DFT results

At the rMS-RPBEl level, tetragonal TlGaSrS4 in P4/nbm, #125 shows a m_e* of 0.39 m_0.
According to GFN1-xTB (tight binding), monoclinic SnTi3O8 in P2, #3 (-0.75% uniaxial strain along [100]) has a m_e* of 2.47 m_0.
At the r2SCAN+rVV10 level, tetragonal CdTl2SiSe4 in I-42m, #121 shows a m_e* of 0.42 m_0.
At the r²SCAN level, orthorhombic SnAg2SiS4 in Pmn2_1, #31 shows a m_e* of 0.67 m_0.
According to r2SCAN+rVV10, monoclinic PuBi2Cs3Te6 in C2/m, #12 has a m_e* of 25.00 m_0.
According to r2SCAN+U+rVV10, trigonal MnLiCsCl6 in P312, #149 has a m_e* of 8.80 m_0.
According to r2SCAN+rVV10, monoclinic PuRbGeSe3 in P2_1/m, #11 has a m_e* of 0.52 m_0.
According to HSE06, cubic BiLuSr2O6 in Fm-3m, #225 has a m_e* of 0.32 m_0.
According to r2SCAN+rVV10, triclinic C12H12N2O3S in P-1, #2 has a m_e* of 19.00 m_0.
At the r²SCAN level, monoclinic Os3CaBa2O12 in C2, #5 shows a m_e* of 8.50 m_0.
According to r²SCAN, AgP2O6 in Cmcm has a m_e* of 3.30 m_0.
At the r²SCAN level, orthorhombic Ti2PbSrO6 in Amm2, #38 shows a m_e* of 0.90 m_0.
According to r²SCAN, Cs2MoC2O4S5 in Pna21 has a m_e* of 13.00 m_0.
At the r2SCAN+rVV10 level, orthorhombic ZrBa2S4 in Pnma, #62 shows a m_e* of 0.61 m_0.
According to r2SCAN+U, rhombohedral UIn2NaBr6 in R3, #146 has a m_e* of 1.70 m_0.
According to r2SCAN+rVV10, triclinic C8H15NO6 in P1, #1 has a m_e* of 12.00 m_0.
According to r²SCAN, monoclinic Rb3H3P2O8 in C2/m, #12 has a m_e* of 0.48 m_0.
At the r²SCAN level, tetragonal ScCuOSe in P4/nmm, #129 shows a m_e* of 1.40 m_0.
At the r²SCAN level, C5Cl3MnO5Sn in P21/c (+2% biaxial strain in the (001) plane, other dimensions held) shows a m_e* of 2.01 m_0.
According to r2SCAN+rVV10, C10H10Ag3N3O12S2 in Pc has a m_e* of 6.10 m_0.
According to PBEsol, rhombohedral Zn5Be2S7 in R3m, #160 has a m_e* of 0.24 m_0.
At the SCAN level, monoclinic TiLi2Na2S2O2 in C2/m, #12 shows a m_e* of 2.29 m_0.
At the r2SCAN+U level, orthorhombic Mo2CaO4 in Pmmn, #59 shows a m_e* of 1.10 m_0.
According to r²SCAN, triclinic Ga3Al3P5As in P1, #1 has a m_e* of 0.44 m_0.
According to PBEsol, tetragonal AlBa3O4F in I4/mcm, #140 has a m_e* of 0.90 m_0.
According to r²SCAN, tetragonal Ge5SSe2Te2 in I4mm, #107 has a m_e* of 0.20 m_0.
At the r2SCAN+rVV10 level, monoclinic C14H16Cl2N4O4 in C2/c, #15 shows a m_e* of 6.50 m_0.
According to r²SCAN, aragonite-type PbCO3 has a m_e* of 0.65 m_0.
According to HSE06+D3(BJ), rhombohedral ReNb3S8 in R3m, #160 has a m_e* of 0.16 m_0.
At the HSE06+D3(BJ) level, monoclinic C4Te6 in P2_1/c, #14 shows a m_e* of 0.66 m_0.
At the r2SCAN+U+rVV10 level, monoclinic (H3O)Cr(H5O2)F5·2H2O in Pc, #7 shows a m_e* of 1.60 m_0.
At the r2SCAN+rVV10 level, triclinic C7H24NNaO5S2 in P-1, #2 shows a m_e* of 2.10 m_0.